Calculated properties

PBE run on EuOBr in P4/nmm finished: magnetic moment = 6.0 μB/formula unit
r2SCAN run on Y3Zr(PO4)4 in P1 (remark: the magnetic order is undecided) finished: magnetic moment = 1.00 μB/formula unit
r2SCAN run on Al5NiY in P4/mmm finished: magnetic moment = 0.00 μB/formula unit
r²SCAN+rVV10 run on Bi2K2LiY in Pmc2_1 finished: magnetic moment = 0.00 μB/formula unit